First-principles data

DFT-r2SCAN gives 193Ir Mössbauer spectroscopy of TaIrB (Pmma, no. 51) a mean IS (vs. metallic Ir) of 0.57 mm/s.